SnSrSe2 (C2/c)
functional: r²SCAN+rVV10
unit cell volume (Z = 4): 474.6 Å³

LaBa3O4 (C2/m)
functional: DFT-r2SCAN
volume of the conventional unit cell (16 atoms): 319.0 Å³
volume per atom: 19.94 Å³

Hf (Im-3m)
functional: CHGNet 0.3.0 (machine-learned potential)
unit cell volume (2 atoms): 44.00 Å³
volume per atom: 22.00 Å³

FeAg12Cd3 (Pmm2)
functional: DFT-PBE
volume of the conventional unit cell (16 atoms): 289.3 Å³

ReW2VB4 (Pmm2)
functional: DFT-r2SCAN
conventional cell volume (Z = 1): 79.20 Å³
volume per atom: 9.900 Å³

CoCuAuAgSn4 (Cm)
functional: DFT-PBEsol
unit cell volume: 313.4 Å³
number of formula units Z: 2

PtNiAl2 (Fm-3m)
functional: DFT-HSE06
unit cell volume: 210.4 Å³
number of formula units Z: 4
volume per atom: 13.15 Å³

Ag3NO3S (R3c)
functional: DFT-HSE06
unit cell volume (hexagonal axes, Z = 6): 720.5 Å³

CsLaS2 (R-3m)
functional: r²SCAN+rVV10
cell volume (hexagonal axes): 387.6 Å³
number of formula units Z: 3
volume per atom: 32.30 Å³

SnO2 (Fddd)
functional: rigid-ion Morse (force field)
unit cell volume: 1159 Å³
number of formula units Z: 16

Ga2CaSe4 (Fddd)
functional: DFT-HSE06
conventional cell volume: 5732 Å³
number of formula units Z: 32
volume per atom: 25.59 Å³

SnMoV2 (Ama2)
functional: DFT-PBEsol
unit-cell volume (16 atoms): 243.0 Å³

Zr3Si2 (P4/mbm)
functional: DFT-r2SCAN
volume of the conventional unit cell (10 atoms): 187.2 Å³
volume per atom: 18.72 Å³

HfSiO4 (I41md)
functional: PET-OMAD-S+D3(BJ) (machine-learned potential)
volume of the unit cell: 239.6 Å³
number of atoms in the cell: 24

Ni4Pt3Co (C2/m)
functional: SevenNet-l3i5 (machine-learned potential)
cell volume (16 atoms): 207.4 Å³
volume per atom: 12.96 Å³

Ga2PAs (Cm)
functional: revPBE+D3(BJ)
cell volume V: 340.1 Å³
number of atoms in the cell: 16

GeSi2N4 (Cc)
functional: DFT-PBEsol
unit-cell volume (28 atoms): 284.2 Å³

ZnNiTi(PO4)3 (R3c)
functional: r²SCAN+U
unit cell volume (hexagonal axes): 1281 Å³
number of formula units Z: 6

Au3TaTe4 (P-43m)
functional: r²SCAN+rVV10
unit cell volume: 239.8 Å³
number of formula units Z: 1

Zn8S6SeTe (R3m)
functional: Stillinger-Weber (force field)
unit-cell volume (hexagonal axes): 1030 Å³
number of atoms in the cell: 48
volume per atom: 21.46 Å³

SnZrCu2 (P6_3/mmc)
functional: DFT-PBEsol
unit cell volume: 131.8 Å³
number of atoms in the cell: 8

Zr7CaSrO16 (R3)
functional: r²SCAN0
cell volume (hexagonal axes, 75 atoms): 930.0 Å³

Hf5C2N3 (R-3m)
functional: DFT-PBEsol
cell volume V (hexagonal axes, 30 atoms): 352.8 Å³
volume per atom: 11.76 Å³

Sc2SbS (Pmmn)
functional: r²SCAN+D3(BJ)-ATM
cell volume: 172.8 Å³
number of atoms in the cell: 8